Calculated properties

[MACE-MPA-0+D3(BJ) (machine-learned potential)] chalcopyrite AgInSe2: cell volume (16 atoms) = 444.8 Å³
[r2SCAN+rVV10] Na2HgIn2Cl6 (C2/m): unit cell volume (22 atoms) = 640.4 Å³
[DFT (PBEsol)] Ni2CuIn (I4/mmm): cell volume = 102.0 Å³, number of formula units Z = 2, volume per atom = 12.75 Å³
[r2SCAN+rVV10] tetragonal HgInP2 (I-42m, tetragonal): volume of the unit cell (Z = 4) = 416.6 Å³